crystal & space group & system & functional & remark & result & observed \\
\hline
TaWSe4 & Pm & - & r²SCAN+rVV10 & - & in-plane conduction-band effective mass 1.6 m0; electron density-of-states effective mass 1.0 m0; conduction-band effective DOS at 300 K 2.5e+19 per cm³; splitting between the lowest CB and the next like-spin CB 1.93 eV; effective mass of a hole (m*$_{h}$) 1.1 m0; intralayer hole effective mass 0.76 m0 & - \\
SnSrBaO$_{4}$ & Cmcm & - & SCAN0 & - & calculated E$_{g}$ (direct) 5.615 eV & - \\
NiCo2S4 & Fd-3m & (100) surface, ending in Ni over 2 S & DFT (r2SCAN) & - & work function 5.30 eV & - \\
Cd$_{5}$S$_{3}$Se$_{2}$ & I-4m2 & -1% uniaxial strain along [001] & DFT (PBEsol) & - & elastic strain energy 0.208 meV atom⁻¹; σ (uniaxial, tension positive) -0.253 GPa & - \\
SrLaAg10 & Pmmm & - & DFT (r2SCAN) & - & real part ε$_{1}$ of the complex permittivity for 633 nm light -11; optical dielectric constant (imaginary part, 633 nm) 9.4 & - \\
Cd$_{2}$SbTe & P-6m2 & - & r²SCAN+rVV10 & - & spin polarization of the current (negative for minority spin) 0.00 %; rms electron velocity at the Fermi level 8.49 10⁵ m/s; minimum plasma energy ħω_p over all directions 2.91 eV; resistivity × mean free path (ρλ) 20.6 10⁻¹⁶ Ω m²; (ρλ)_min (best transport axis) 15.8 10⁻¹⁶ Ω m²; (ρλ)_max (worst axis) 51.0 10⁻¹⁶ Ω m² & - \\
ZrMn$_{2}$Ba$_{3}$O$_{9}$ & P6$_{3}$/mmc & - & r²SCAN+U & - & bulk elastic modulus 145 GPa & - \\
TiSe$_{2}$/ML PdSe$_{2}$ & - & - & r²SCAN+rVV10 with HSE06 band edges & this method failed a lab check: a barrier's change between two contacts, against spectra & Φ$_{Bn}$ 1.593 eV; Φ$_{Bp}$ 0.652 eV & - \\
Pt$_{2}$Si & Fm-3m & - & DFT (PBEsol) & - & magnetic moment 0.00 Bohr magnetons per atom & - \\
alpha-Fe2O3 & R-3c & - & r²SCAN+U+rVV10 & - & calculated smallest direct gap 2.46 eV & smallest direct gap 2.58 eV (corundum, photoelectrochemical spectral response) \\
tetragonal Ti2MnNiPt2Ga2 & P-4m2, No. 115 & - & DFT (r2SCAN) & - & m(Ni) 0.43 Bohr magnetons & - \\
CdMg$_{4}$Se$_{5}$ & P3m1 & Sb$_{\mathrm{Se}}$ & r²SCAN+rVV10, against HSE06's band edges & - & donor level below the CBM 1.99 eV; acceptor energy level E$_{A}$ measured from the top of the valence band 1.35 eV; ionisation energy of the defect's deepest level with respect to the closer band edge 1.27 eV & - \\
Zr9C4O2 & P-3c1 & - & DFT (r2SCAN) & - & shear modulus G 85 GPa; Young's modulus 220 GPa & - \\
Ga$_{16}$Mg$_{13}$ & I-43m & - & DFT (r2SCAN) & - & absorptive part of the interband relative permittivity at 0.5 eV 178; absorptive part of the interband relative permittivity at 0.75 eV 136; absorptive part of the interband relative permittivity at 1 eV 101; absorptive part of the interband relative permittivity at 1.25 eV 88; absorptive part of the interband relative permittivity at 1.5 eV 66; absorptive part of the interband relative permittivity at 2 eV 34 & - \\
Hf2VMn3 & P63/mmc & - & DFT (r2SCAN) & - & shear modulus G 70 GPa; Young's modulus 166 GPa & - \\
GaCo$_{3}$Ce$_{2}$ & P6$_{3}$/mmc & - & DFT (r2SCAN) & - & largest local moment 0.93 Bohr magnetons; magnetization 0.00 T; absolute value of the spin polarization at E$_{F}$ 0.00 %; FM stabilisation energy against the most favourable competing order -6 meV per magnetic atom & - \\